Calculations on FeGa4Al (I4/mcm, no. 140) with PBEsol yield a unit cell volume (24 atoms) of 365.9 Å³. Calculations on Al5As4Sb (I-4m2) with r2SCAN yield a unit cell volume of 482.2 Å³ and a number of formula units Z of 2. Calculations on CsTlSiCl5Br (Imm2, no. 44) with HSE06 yield a unit cell volume (18 atoms) of 544.0 Å³ and a volume per atom of 30.22 Å³. With r2SCAN, we obtain for cubic antiperovskite Na3HTe a unit cell volume of 105.2 Å³ and a number of atoms in the cell of 5. With LDA, we obtain for Sn2Ge2STeSe2 (Pm, no. 6) a unit cell volume (8 atoms) of 194.9 Å³. Calculations on Sn4HfS4Se6 (P3m1, no. 156) with optB88-vdW yield a unit cell volume of 384.3 Å³, a number of formula units Z of 1 and a volume per atom of 25.62 Å³. With PBE+U, we obtain for ErGdAg2Bi (P4_2/mnm, no. 136) a unit cell volume (20 atoms) of 506.2 Å³ and a volume per atom of 25.31 Å³. Calculations on Co4Ag3 (I4/mmm, no. 139) with PBEsol yield a unit cell volume (Z = 2) of 184.4 Å³ and a volume per atom of 13.17 Å³. With PBEsol, we obtain for Ta6AlSb (Pm-3, no. 200) a unit cell volume (8 atoms) of 140.6 Å³. With rev-vdW-DF2, we obtain for Al3BP4 (Cm, no. 8) a unit cell volume of 291.9 Å³ and a number of atoms in the cell of 16. Calculations on 3R-MoSe2 with GFN1-xTB (tight binding) (remark: doubtful: it relaxed to a cell whose proportions differ from the given one's by over 8%) yield a unit cell volume (hexagonal axes) of 181.6 Å³ and a number of atoms in the cell of 9. With r2SCAN+rVV10, we obtain for Rb5Au2OCl (Immm, no. 71) a unit cell volume of 640.3 Å³ and a number of atoms in the cell of 18. With PBEsol, we obtain for Ru2NiSn (P4/mmm, no. 123) a unit cell volume of 56.48 Å³ and a number of formula units Z of 1. With WC, we obtain for HfZr2N3 (C2/m, no. 12) a unit cell volume of 141.2 Å³, a number of atoms in the cell of 12 and a volume per atom of 11.77 Å³. With r2SCAN, we obtain for Li2Ce2MgIr2 (Cmmm, no. 65) a unit cell volume (14 atoms) of 316.8 Å³ and a volume per atom of 22.63 Å³. Calculations on inverse perovskite Ti3InC with PBEsol yield a unit cell volume of 74.08 Å³ and a number of atoms in the cell of 5. With HSEsol, we obtain for Sc2Ni9Ga (P4/mmm, no. 123) (remark: doubtful) a unit cell volume of 140.7 Å³, a number of atoms in the cell of 12 and a volume per atom of 11.73 Å³. Calculations on zinc-blende BeTe with HSE06+D3 yield a unit cell volume (Z = 4) of 170.2 Å³. With GFN1-xTB (tight binding), we obtain for CoNiSi4 (R-3m, no. 166) a unit cell volume (hexagonal axes) of 255.2 Å³ and a number of atoms in the cell of 18. Calculations on Ti3Cr2 (R-3m, no. 166) with SOGGA11 yield a unit cell volume (hexagonal axes) of 232.4 Å³ and a number of atoms in the cell of 15. With r2SCAN, we obtain for Y3ThN4 (Pm-3m, no. 221) a unit cell volume of 123.4 Å³ and a number of formula units Z of 1. Calculations on Sc8PtIn3 (P6_3mc, no. 186) with r2SCAN yield a unit cell volume of 539.5 Å³ and a number of atoms in the cell of 24. Calculations on CdI2-type CoBr2 with PBEsol yield a unit cell volume of 70.56 Å³ and a number of atoms in the cell of 3. Calculations on Sc6PdGa5 (Cmmm, no. 65) with r2SCAN yield a unit cell volume (Z = 2) of 446.2 Å³. With r2SCAN+rVV10, we obtain for Ba2Zn (I4/mmm, no. 139) a unit cell volume (6 atoms) of 254.3 Å³ and a volume per atom of 42.38 Å³. With PBEsol, we obtain for CuH2 (P42/mnm) a unit cell volume of 45.17 Å³ and a number of formula units Z of 2. Calculations on Zn(IO3)2 (P2_1, no. 4) with r2SCAN+rVV10 yield a unit cell volume of 256.0 Å³, a number of formula units Z of 2 and a volume per atom of 14.22 Å³. Calculations on Li3SbS3 (R3c, no. 161) with r2SCAN+rVV10 yield a unit cell volume (hexagonal axes, 42 atoms) of 820.7 Å³. With LDA, we obtain for P4SeS (P-1) (remark: doubtful: it relaxed to a cell whose proportions differ from the given one's by over 8%) a unit cell volume of 241.9 Å³ and a number of formula units Z of 2. Calculations on MoFeCo3 (P1, no. 1) with PBEsol (remark: doubtful: it relaxed to a cell whose proportions differ from the given one's by over 8%) yield a unit cell volume of 56.69 Å³, a number of atoms in the cell of 5 and a volume per atom of 11.34 Å³. Calculations on Nb6Si5 (Ibam, no. 72) with r2SCAN yield a unit cell volume of 691.2 Å³ and a number of atoms in the cell of 44. With PBEsol, we obtain for La9C56 (C2/m) a unit cell volume (130 atoms) of 1576 Å³.